Simulation summary

Al-terminated Ti₂AlN(0001) with a Pd(111) overlayer; r²SCAN+rVV10 (remark: this method failed its lab check); ideal work of separation (W_sep) 4.67 J/m^2; work of adhesion (limited to the metal's work of cohesion) 3.78 J/m^2; angle of contact 0 degrees